Calculated properties

r2SCANh run on tetragonal Ga2MgN4Sn (I-42m) finished: unit-cell volume (16 atoms) = 199.5 Å³
PET-OMAD-S (machine-learned potential) run on CaCu5-type Cu5Sr finished: cell volume (Z = 1) = 91.82 Å³
r2SCAN+U run on tetragonal Co2IrO4 (P-4m2) finished: volume of the conventional unit cell = 308.3 Å³, number of atoms in the cell = 28
SevenNet-0 (machine-learned potential) run on monoclinic SSeTe2Zn4 (Cm) finished: unit cell volume = 410.4 Å³, number of formula units Z = 2
r2SCAN run on orthorhombic Ge3LiSr2 (Fddd) finished: volume of the unit cell = 2396 Å³, number of formula units Z = 16
SevenNet-0+D3(BJ) (machine-learned potential) run on Sr2LaO3F (P4/nmm) finished: conventional cell volume = 269.5 Å³, number of atoms in the cell = 14
PBEsol run on monoclinic AlGaIn2S6 (Cm) finished: cell volume V = 435.6 Å³, number of atoms in the cell = 20, volume per atom = 21.78 Å³
PBEsol run on CsZn4P2As (P4/mmm) finished: unit cell volume = 170.9 Å³, number of formula units Z = 1
LDA run on rhombohedral Cd4MgS2Se3 (R3m) finished: conventional cell volume (hexagonal axes) = 776.7 Å³, number of formula units Z = 3
r2SCAN+rVV10 run on monoclinic C3Ti2V2 (C2/m) finished: volume of the conventional unit cell = 149.9 Å³, number of formula units Z = 2
HSE06 run on tetragonal GeLaPRu2 (I4mm) finished: unit cell volume (10 atoms) = 176.1 Å³
PBEsol run on monoclinic MgSe6Sn5 (C2/m) finished: unit cell volume (Z = 2) = 611.6 Å³
LDA run on tetragonal Al4Co3Rh (P4/mmm) finished: volume of the unit cell (Z = 1) = 91.93 Å³
r2SCAN run on α-cristobalite germanium dioxide finished: unit cell volume = 176.6 Å³, number of formula units Z = 4, volume per atom = 14.72 Å³
r2SCAN run on monoclinic AlNa3Te3 (P21/c) finished: conventional cell volume = 874.4 Å³, number of formula units Z = 4
r2SCAN+rVV10 run on calcite calcium carbonate (R-3c) finished: unit cell volume (hexagonal axes, Z = 6) = 363.0 Å³